Calculated properties

When Fr₂PuI₆ (francium plutonium iodide) (Fm-3m) is calculated with r2SCAN+U, the principal EFG component V_zz at the Fr site is 1.21 ×10²¹ V/m², the EFG asymmetry (Fr) is 0.00, the principal EFG component V_zz at the I site is 16.2 ×10²¹ V/m², the EFG asymmetry (I) is 0.11, the I NQCC (absolute value) is 270 MHz and the position of the highest-frequency peak in the iodine NQR spectrum is 80.9 MHz.
When Sr3YCr2O8 (P1) is calculated with r2SCAN+U, the E_above_hull is 15 meV/atom and the mass per unit volume is 5.40 g cm⁻³.
When MgGa₂GeN₄ (I-42m) is calculated with a search for surface states (r2SCAN), the theoretical extension of empty surface states into the gap from the conduction band edge is 0.18 eV, the theoretical intrusion of filled surface bands into the bulk gap is 0.35 eV and the theoretical total extent of surface states into the band gap is 0.53 eV.
When Y₂CoIrB₂N₂ (P-4m2) is calculated with r²SCAN, the B 2p electron count per atom (filled states) is 2.3, the E_F-referenced center of mass of the occupied B 2p partial DOS is -4.80 eV, the N 2p electron count per atom (filled states) is 4.1 and the E_F-referenced center of mass of the occupied N 2p partial DOS is -4.48 eV.
We ran r2SCAN+rVV10 on NH₄F·NH₃ (Pca2₁) and found that its ratio of bulk modulus to shear modulus is 3.48, its v_l is 5.46 km s⁻¹, its speed of sound (transverse waves) is 2.49 km s⁻¹, its average sound speed v_avg is 2.81 km s⁻¹, its Debye temp. is 414 K and its amorphous limit of the lattice thermal conductivity is 1.4 W/(m K).
When FePt₂Pd₆ intermetallic (C2/m) is calculated with LDA, the N(E) within ~0.2 eV of E_F is 1.141 states/eV per atom, the near-E_F spin polarization is -5.36 % and the maximum spin magnetic moment on a single atom is 3.203 μB.
We ran r²SCAN on La₂Mg₄CoCu intermetallic (Amm2) and found that its La–Co nearest-neighbor distance is 2.27 Å, its Mg–Cu nearest-neighbor distance is 2.71 Å, its Mg–Co nearest-neighbor distance is 2.75 Å and its La–Cu nearest-neighbor distance is 2.88 Å.
When SrLaZnGa intermetallic (F-43m) is calculated with r²SCAN, the C11 is 70.7 GPa, the C12 is 28.5 GPa and the C44 is 30.7 GPa.
When Sr₂ZrO₂S₂ (I4/mmm) is calculated with r2SCAN shifted to the HSE06 gap, the RI at 589 nm (polarization ⊥ c) is 2.23 and the refractive index n_c at 589 nm is 2.38.
We ran r2SCAN+rVV10 on Ba₆PdS₅ (barium palladium sulfide) (C2/m) (at 600 K) and found that its intragrain lattice thermal conductivity along a for a grain size of 100 nm is 1.4 W/(m K), its lattice thermal conductivity κ_L of an individual 100 nm crystallite along the b axis is 1.3 W/(m K) and its lattice thermal conductivity along the c axis within a single 100 nm grain is 1.4 W/(m K).
When BaNb(BO₃)₂ (R-3) is calculated with r²SCAN, the magnetic moment is 0.00 μB/atom.
We ran r2SCAN+U on KFeB₄O₆F₃ (P2₁/c) and found that its m_e* (DOS) is 19 mₑ, its conduction-band effective DOS at 300 K is 2.1e+21 cm^-3, its energy difference from the first conduction band to the next with the same spin is 0.00 eV, its valence-band density-of-states effective mass is 20 mₑ, its valence band effective density of states N_v at 300 K is 2.2e+21 cm^-3 and its separation of the two highest valence bands in the VBM spin channel is 0.00 eV.
We ran r²SCAN on Sr2Ag4InSn3 (P-4m2) and found that its L* is 76, its CIE a* is 11, its CIELAB b* is 12 and its metric chroma C*_ab is 16.
We ran r²SCAN on Y₆Zn₅Sn intermetallic (Immm) and found that its density of states at the Fermi level is 0.78 per eV per atom.
When La3Ni4Zn4 (Immm) is calculated with r²SCAN, the unscreened intraband plasma energy is 3.62 eV, the minimum unscreened ħω_p over polarizations is 2.61 eV, the position of the lowest plasmon resonance is 12.50 eV, the plasmonic quality factor −ε_1/ε_2 at 633 nm is 0.32, the percentage of solar radiation absorbed by an opaque slab is 35 % and the T_vis of a 10 nm film is 22 %.
When Sn_Ag in gamma-CuTi-type TiAg (1 in 16) is calculated with GGA-PBEsol, the N(E) within ~0.4 eV of E_F is 0.606 states/eV per atom.
When Ca₂SnAs₂ (calcium tin arsenide) (P4/mbm) is calculated with r2SCAN+rVV10, the reflectance at 450 nm is 46 %, the reflectance at 550 nm is 39 %, the reflectance at 633 nm is 40 % and the reflectance at 650 nm is 40 %.
When CaFeO₃ (calcium ferrate(IV)) (P-1) is calculated with r2SCAN+U, the effective mass of electrons is 3.60 mₑ.
We ran r²SCAN on K₃CaMg₂H₉ (potassium calcium magnesium hydride) (P-3m1) and found that its m_h* (ab plane) is 2.9 mₑ and its hole mass parallel to the c-axis is 3.1 mₑ.
When hole transport in C₄H₁₀CaN₂O₁₀ (C2/c) is calculated with HSE06 with spin–orbit coupling (remark: The holes are so heavy that they may hop rather than move in bands, which the calculation assumes), the thermopower at 300 K for a doping level of 1e+18 cm⁻³ is 734 μV K⁻¹, the thermopower at 300 K for a doping level of 1e+19 cm⁻³ is 536 μV K⁻¹, the thermopower at 300 K for a doping level of 1e+20 cm⁻³ is 337 μV K⁻¹ and the thermopower at 300 K for a doping level of 1e+21 cm⁻³ is 136 μV K⁻¹.
We ran r²SCAN on CaRhIn₂ intermetallic (Cmcm) and found that its ε″ (interband, 3 eV) is 11 and its ε″ (interband, 5 eV) is 5.8.
We ran r²SCAN on BaAg3Sn2 (C2/m) and found that its ε″ (interband, 3 eV) is 11 and its ε″ (interband, 5 eV) is 5.3.
We ran r²SCAN on VNi₄Ir intermetallic (C2/m) and found that its rigidity modulus is 106 GPa, its Young's modulus of elasticity is 277 GPa, its Poisson's ratio ν is 0.31, its mass per unit volume is 11.6 g cm⁻³, its bulk modulus −V(∂P/∂V) is 246 GPa and its universal anisotropy index A^U is 1.2.
When interstitial F in zinc-blende GeSi (F-43m) (in the growth that favours it most) is calculated with r2SCAN with HSE06 band edges, the defect formation enthalpy with the Fermi energy at midgap is 2.21 eV.